DFT results

Ba3WS6 (Fm-3m, #225) by PET-MAD-S 1.6 (machine-learned potential) => conventional cell volume 1158 Å³, number of atoms in the cell 40
CdAl2S4 (P-3m1) by r²SCAN+rVV10 => conventional cell volume 149.4 Å³, number of atoms in the cell 7
Pb5S2I6 (C2/m) by r²SCAN+D3 => conventional cell volume (26 atoms) 937.8 Å³
NaBaSnBiO6 (F-43m) by PBE => conventional cell volume 593.2 Å³, number of formula units Z 4, volume per atom 14.83 Å³
SiCl3 (R-3, #148) by PET-OMat-S+D3(BJ) (machine-learned potential) => conventional cell volume (hexagonal axes, Z = 6) 706.3 Å³
LaB6 (Pm-3m) by PBE => conventional cell volume 71.76 Å³, number of atoms in the cell 7
CaPtAg (Cmcm, #63) by r2SCAN => conventional cell volume (Z = 4) 249.0 Å³
ZrTiFe2H2 (Amm2, #38) by MACE-MPA-0 (machine-learned potential) => conventional cell volume 124.7 Å³, number of atoms in the cell 12
Xe (P6_3/mmc, #194) by rVV10 => conventional cell volume (2 atoms) 108.7 Å³, volume per atom 54.36 Å³
Sb2Al5P4As3 (R3m, #160) by PET-MAD-S 1.6 (machine-learned potential) => conventional cell volume (hexagonal axes) 1017 Å³, number of formula units Z 3
SrLaInS4 (P2_1, #4) by r²SCAN+rVV10 => conventional cell volume 368.2 Å³, number of atoms in the cell 14
Fe4Ir2GaGe (P-4m2, #115) by r2SCAN => conventional cell volume 103.4 Å³, number of atoms in the cell 8, volume per atom 12.93 Å³